## InGa3PAs3 (Pmm2)
DFT-PBEsol results
E_form: -0.28 eV atom⁻¹